Calculated properties

crystal, symmetry, case, functional, result
rhombohedral tricalcium uranate (Ca₃UO₆), "R3̄, No. 148", hole transport, HSE06+SOC, (S²σ/τ)_max at T = 300 K 5.9 ×10¹⁰ W/(m K² s); (S²σ/τ)_max at T = 600 K 9.7 ×10¹⁰ W/(m K² s); (S²σ/τ)_max at T = 900 K 9.7 ×10¹⁰ W/(m K² s)
monoclinic NaLi₃Zr₂Se₆, "C2, No. 5", -, r2SCAN, static relative permittivity 28.8
monoclinic Nb₂NiSe₂S₄, "C2/m, No. 12", -, r2SCAN+rVV10, magnitude of e²qQ/h at the Nb site 31.8 MHz; highest nuclear quadrupole resonance frequency of niobium 4.91 MHz; main component Vzz of the EFG tensor at Se -4.06 ×10²¹ V/m²; Se quadrupolar asymmetry parameter ηQ 0.81
orthorhombic Hf₂ZnAl₅, "Pbam, No. 55", -, r2SCAN, interband contribution to ε2 at 0.5 eV 63; interband contribution to ε2 at 0.75 eV 42; interband contribution to ε2 at 1 eV 28; interband contribution to ε2 at 1.25 eV 18; interband contribution to ε2 at 1.5 eV 13; interband contribution to ε2 at 2 eV 15
monoclinic Li₂NbO₃, "C2/m, No. 12", -, r2SCAN, average Bader charge of Li 0.90 e; average Bader charge of Nb 2.34 e; average Bader charge of O -1.38 e
tetragonal Na₂HgSiSe₄, "I4̄2m, No. 121", -, HISS, lowest optical phonon frequency at Γ (imaginary shown as negative) 38.14 cm⁻¹
In₃SeF₇, -, "Cl(F) defect (site 1 of 3) in a sheet, substituted fraction x = 1/21", HISS, calculated maximum gap around the Fermi energy 5.147 eV; calculated energy gap between occupied and unoccupied states 5.147 eV
monoclinic SrPb₂I₆, "C2/m, No. 12", -, r2SCAN+rVV10, main component Vzz of the EFG tensor at Sr 0.88 ×10²¹ V/m²; Sr quadrupolar asymmetry parameter ηQ 0.33; magnitude of e²qQ/h at the Sr site 6.49 MHz; highest nuclear quadrupole resonance frequency of strontium 1.07 MHz; main component Vzz of the EFG tensor at Pb 1.85 ×10²¹ V/m²; Pb quadrupolar asymmetry parameter ηQ 0.05
high-pressure clinoenstatite (MgSiO3), C2/c, at 4 GPa, PBEsol, lowest optical phonon frequency at Γ (imaginary shown as negative) 161.4 cm⁻¹
Au12Ge, Im-3, -, r2SCAN, main component Vzz of the EFG tensor at Ge 0.00 ×10²¹ V/m²
Sr2CaAsPO8, R3m, -, r2SCAN, hole eff. mass (directional harmonic avg.) 2.694 m_0
monoclinic Sr₂In₂Bi₂P, "C2/m, No. 12", -, r2SCAN+rVV10, elastic shear modulus 19.0 GPa; E-modulus 49.0 GPa; transverse contraction ratio 0.29; calculated density 6.63 g/cm^3; modulus of hydrostatic compression 38.2 GPa; A^U 1.5
cubic LuPd₄In, "F4̄3m, No. 216", -, PBEsol, Poisson's ratio (Voigt–Reuss–Hill average) 0.354; polycrystalline longitudinal sound velocity 4.305 km s⁻¹; isotropic aggregate VS 2.047 km s⁻¹; elastic Debye temperature θD 265.4 K
rhombohedral Ga₃O₃(PO₄), "R3m, No. 160", 600 K, r2SCAN, 50% thermal conductivity accumulation frequency 72 cm⁻¹; 90% thermal conductivity accumulation frequency 234 cm⁻¹
rhombohedral VSiF₆, "R3̄, No. 148", -, r2SCAN+U, energy above the convex hull 0.0 meV/atom; calculated density 3.48 g/cm^3
tetragonal Ti₂Ni₉Ru, "P4/mmm, No. 123", -, r2SCAN, maximum spin moment within an atomic sphere 1.80 μ_B